First-principles data

Compound; Symmetry; Method; Mean linear thermal expansion at 300 K by a learned potential [10⁻⁶/K]; Mean linear thermal expansion from 300 to 1000 K by a learned potential [10⁻⁶/K]; Mean Grüneisen parameter at 300 K by a learned potential; Thermal pressure coefficient at 300 K by a learned potential [MPa/K]; Thermal expansion along a at 300 K by a learned potential [10⁻⁶/K]; Thermal expansion along b at 300 K by a learned potential [10⁻⁶/K]
hexagonal ScMg3B8; P6/mmm; a learned potential, quasi-harmonic to first order, on a structure that the potential relaxed and DFT didn't; 7.6; 10.0; 1.29; 3.53; 5.5; 5.5